Simulation summary

Formula & Symmetry & Functional & r²SCAN maximum phonon frequency ω_max [cm-1] & Lowest cell-doubling phonon frequency (r2SCAN, negative if imaginary) [cm-1] & r2SCAN ratio of the top to the bottom of the first phonon gap (1 if gapless) & Volumetric heat capacity at 298 K in the harmonic approximation (r2SCAN) [MJ/(m³·K)] \\
\hline
Co1 Mn9 N12 Zn2 & P3̄m1 & r2SCAN, harmonic & 648 & 90 & 1 & 3.67 \\